rhombohedral RbFeSe₂O₇ (R-3m) by r2SCAN+U -> rate of change of the band gap with pressure 1.1 meV/GPa, theoretical V(dE_g/dV) -0.02 eV, theoretical dE_g^dir/d ln V -0.05 eV, logarithmic derivative of the magnetic moment with respect to volume 0.01, bulk modulus −V(∂P/∂V) 22.4 GPa
CaCoTe2O8 (Cmmm) by r2SCAN+U -> rate of change of the band gap with pressure 4.9 meV/GPa, theoretical V(dE_g/dV) -0.59 eV, logarithmic derivative of the magnetic moment with respect to volume 0.00, bulk modulus −V(∂P/∂V) 122 GPa
orthorhombic GdLa₇O₁₂ (I2₁2₁2₁) by DFT (r2SCAN) -> rate of change of the band gap with pressure 9.6 meV/GPa, theoretical V(dE_g/dV) -1.16 eV, logarithmic derivative of the magnetic moment with respect to volume 0.02, bulk modulus −V(∂P/∂V) 121 GPa
CaNi2O3(O2) (Pmmn) by r2SCAN+U -> rate of change of the band gap with pressure 40.5 meV/GPa, theoretical V(dE_g/dV) -3.82 eV, theoretical dE_g^dir/d ln V -3.82 eV, logarithmic derivative of the magnetic moment with respect to volume 0.85, bulk modulus −V(∂P/∂V) 94.4 GPa
tetragonal HgCu₂O₄ (I4₁/a) by DFT (r2SCAN) -> rate of change of the band gap with pressure -0.5 meV/GPa, theoretical V(dE_g/dV) 0.06 eV, theoretical dE_g^dir/d ln V -0.04 eV, bulk modulus −V(∂P/∂V) 136 GPa
monoclinic ordered AgAlTe₀.₅S₁.₅ (C2) by DFT (r2SCAN) -> rate of change of the band gap with pressure 33.6 meV/GPa, theoretical V(dE_g/dV) -2.02 eV, theoretical dE_g^dir/d ln V -2.08 eV, bulk modulus −V(∂P/∂V) 59.9 GPa
Cu2CdSiSe2S2 (Fmm2) by DFT (r2SCAN) -> rate of change of the band gap with pressure 58.5 meV/GPa, theoretical V(dE_g/dV) -4.29 eV, theoretical dE_g^dir/d ln V -4.29 eV, bulk modulus −V(∂P/∂V) 73.4 GPa
orthorhombic Pd₂S₃ (Cmcm) by r2SCAN+rVV10 -> rate of change of the band gap with pressure -29.7 meV/GPa, theoretical V(dE_g/dV) 0.85 eV, theoretical dE_g^dir/d ln V 2.62 eV, bulk modulus −V(∂P/∂V) 28.5 GPa